We ran HSE on ordered LiInTe0.5S1.5 in No. 5 and found that its calculated band gap is 2.75 eV.
We ran r²SCAN on Zr3Ru4Zn in No. 123 and found that its resistivity times mean free path along worst axis is 17.1 ×10⁻¹⁶ Ω m².
When an As-for-Ta substitution in WC-type TaN (1 in 18) is calculated with r²SCAN, the substitution energy is 5.54 eV.
We ran r²SCAN on BaCu4Al2 in I4/mcm and found that its states at the Fermi level per eV per atom of its element (Ba 5d) is 0.71, its states at the Fermi level per eV per atom of its element (Cu 3d) is 0.13 and its states at the Fermi level per eV per atom of its element (Al 3p) is 0.78.
We ran r2SCAN+rVV10 on SrTeS2 in No. 15 and found that its field gradient Vzz (Sr) is -3.48 ×10²¹ V/m², its field gradient's asymmetry (Sr) is 0.82, its quadrupole coupling size (Sr) is 25.7 MHz, its highest NQR line (Sr) is 4.04 MHz, its field gradient Vzz (Te) is -102 ×10²¹ V/m² and its field gradient's asymmetry (Te) is 0.27.
We ran r2SCAN+rVV10 with HSE06 band edges on a N-for-S substitution in Nb2PS10 in No. 18 (site 4c at 0.06 0.62 0.4) and found that its transition level above valence band (0/-1) is 1.04 eV and its transition level below conduction band (0/-1) is 1.32 eV.
When BaAgGe in No. 44 is calculated with anisotropic Eliashberg theory in r2SCAN, the superconducting temperature by anisotropic Eliashberg theory in r2SCAN, with any correction for spin-orbit coupling is 0.0 K.
When LaAlO3 in No. 2 is calculated with r²SCAN, the hole mass (at 16° from b) is 4.6 m_e, the hole mass (at 19° from the normal to the ab plane) is 8.1 m_e and the hole mass (at 3° from the normal to the bc plane) is 25 m_e.
We ran r²SCAN on Sr2Au2Al in Fdd2 and found that its width of hyperbolic range is 0.00 eV and its mean interband ε2 from 800 to 2500 nm is 35.
We ran r²SCAN on Hf2TaGa2 in P4/mbm and found that its electrons per atom (filled shells, Ga 4p) is 2.4 and its band centre from the Fermi level (filled shells, Ga 4p) is -2.54 eV.
When Sc2ZrN3 in No. 139 is calculated with r²SCAN, the volume is 11.6 Å³ per atom.
We ran HSE on a F-for-O substitution in ordered Mg0.25Cd0.5Zn0.25O in No. 74 (site 8h at 0 0.02 0.26) (remark: further charges may be stable) and found that its transition level above valence band (+1/0) is 1.92 eV and its transition level below conduction band (+1/0) is 0.00 eV.